First-principles data

compound  space group  functional  result
orthorhombic K2O2SZr  Cmcm, #63  DFT-r2SCAN  volume of the conventional unit cell (Z = 4) 522.0 Å³
iridium  -  DFT-PBE  volume of the conventional unit cell 58.09 Å³; number of atoms in the cell 4
LaNiInRuO6  P21  r2SCAN+U  volume of the conventional unit cell (Z = 2) 232.8 Å³; volume per atom 11.64 Å³
rhombohedral Bi2LiO6Sb  R3, #146  DFT-HSE06  volume of the conventional unit cell (hexagonal axes, Z = 3) 407.4 Å³; volume per atom 13.58 Å³
trigonal HgPbSe2  P3m1, #156  DFT-PBE  volume of the conventional unit cell (4 atoms) 141.6 Å³
tetragonal GeSn3  P-4m2, #115  GFN1-xTB (tight binding)  volume of the conventional unit cell 124.2 Å³; number of formula units Z 1; volume per atom 31.06 Å³
RuMo2Se4  P1  r2SCAN+rVV10  volume of the conventional unit cell 295.7 Å³; number of atoms in the cell 14; volume per atom 21.12 Å³
tetragonal La2MgY  P4mm, #99  DFT-r2SCAN  volume of the conventional unit cell 131.3 Å³; number of formula units Z 1